Simulation summary

crystal & space group & case & method & remark & result \\
\hline
SnMg$_{7}$ & P$\bar{6}$m2 & - & MACE-MPA-0 (machine-learned potential) & - & bulk modulus 40 GPa \\
iron(II,III) oxide (100) on a monoclinic gallium oxide (100) substrate & - & - & r2SCAN+rVV10 & this method failed a lab check: work of separation & work of separation 1.78 J/m² \\
SnAg$_{2}$KF$_{8}$ & P2/m & - & DFT-r2SCAN & - & hole mass (along b) 12 m_e; hole mass (at 2° from the normal to the ab plane) 18 m_e \\
Y2SiO4(CO3) & P-1 & - & DFT-r2SCAN & - & isochoric specific heat at 298 K 0.544 J/(g K) \\
Ga2VO4 & Imma & - & DFT-r2SCAN & - & volume 10.4 Å³/atom \\
dibarium silicide & Pnma & conduction-band electrons & r2SCAN + spin-orbit coupling & The undoped crystal's own electrons and holes change the coefficient by 10 μV/K or more up to 10¹⁸ per cm³ at 300 K, up to 10¹⁹ at 600 K and up to 10²⁰ at 900 K, and the second set's often at heavier doping and lower temperature too. Those values hang on the gap, and on giving electrons and holes the same relaxation time. r2SCAN usually makes a gap too narrow. HSE06 gives these bands a gap of 0.32 eV & highest power factor over relaxation time (300 K) 2.2 ×10¹⁰ W/(m K² s) \\
Ca2Pt2Zn & Immm & - & DFT-r2SCAN & - & volume 20.9 Å³/atom \\
SnInCo & P4mm & at 4 gigapascals & LAK & - & net moment 0.32 μB/atom \\
Ru$_{7}$W & P$\bar{6}$m2 & Pd as a dilute alloying solute & DFT-r2SCAN & it replaces Ru; with a chemical potential of -0.01 eV for the replaced atom & heat of solution from its element 0.28 eV \\
SnPtO4 & Cmmm & -0.75% biaxial strain in the (100) plane & DFT-PBEsol & - & volume 11.3 Å³/atom \\
ZnAlAsSe & R3m & F on Se's site, in the growth that favours it most & r2SCAN with HSE06 band edges & - & formation energy with Fermi level in mid gap 1.78 eV \\
TiW & Fd-3m & (111) surface, ending in Ti over W & DFT-r2SCAN & - & tensile surface stress averaged over directions 2.4 N/m \\
VBaO$_{3}$ & P1 & $\mathrm{Vac_{O}}^{×}$ center, Wyckoff position 1a at (0.2, 0.19, 0.19), O-rich limit & r2SCAN+U & - & change of net moment 2 μB \\
In6Se7 & P21/m & electrons & HSE06 + spin-orbit coupling & - & Seebeck coefficient at 600 K (doping 1e+18 per cm³) -240 μV/K; Seebeck coefficient at 600 K (doping 1e+19 per cm³) -265 μV/K; Seebeck coefficient at 600 K (doping 1e+20 per cm³) -142 μV/K; Seebeck coefficient at 600 K (doping 1e+21 per cm³) -46 μV/K \\
Ba4SrO5 & I4/m & - & DFT-HSE06 & doubtful & mean electron mass 0.51 m_e \\
manganese antimonide (10$\bar{1}$1) on a magnesium telluride (10$\bar{1}$0) substrate & - & - & r2SCAN+rVV10 & this method failed a lab check: work of separation & work of separation 0.768 J/m² \\
Ni(O2)Cl & P-1 & - & r2SCAN+U+rVV10 & - & resistivity times mean free path along worst axis 192 ×10⁻¹⁶ Ω m²; spin polarisation of current 100 % \\
Sn$_{4}$In$_{2}$PdSr$_{2}$ & I4/mmm & - & DFT-r2SCAN & - & electrons per atom (filled shells, Pd 4d) 9.3; band centre from the Fermi level (filled shells, Pd 4d) -3.54 eV; electrons per atom (filled shells, In 5s) 1.4; band centre from the Fermi level (filled shells, In 5s) -5.30 eV; electrons per atom (filled shells, In 5p) 2.1; band centre from the Fermi level (filled shells, In 5p) -3.23 eV \\
AuCo$_{6}$La$_{12}$ & Im$\bar{3}$ & - & DFT-r2SCAN & - & quadrupole coupling size (Co) 32.6 MHz; highest NQR line (Co) 6.95 MHz \\
Rh$_{9}$Fe$_{2}$Mn & P4/mmm & - & DFT-r2SCAN & - & energy of formation -0.15 eV/atom \\
LaPtAs & I41md & - & DFT-HSE06 & - & elastic constant C33 217.7 GPa; elastic constant C44 37.03 GPa; Poisson's ratio (Hill average) 0.330; longitudinal speed of sound in a polycrystal 4.168 km/s; transverse speed of sound in a polycrystal 2.102 km/s; elastic Debye temperature 248.3 K \\
InFe$_{6}$Sb & P4/mmm & - & DFT-PBEsol & - & density of states within about 0.2 eV of the Fermi level 0.914 states/eV per atom; spin polarisation near the Fermi level -42.58 %; largest spin moment on one atom 2.360 μB \\
ZrCr$_{2}$O$_{7}$ & Pnnm & - & DFT-HSE06 & - & sizes of the largest moments within atomic spheres (Cr) 0.84 μB; sizes of the largest moments within atomic spheres (O) 0.20 μB \\
Al$_{2}$NiGd & Cmcm & (001) surface plane, top layer Al, then GdNi & DFT-r2SCAN & - & work function 4.05 eV \\